DFT results

When FeWV (P4/nmm, no. 129) is calculated with r2SCAN, the average volume per atom is 14 A^3/atom.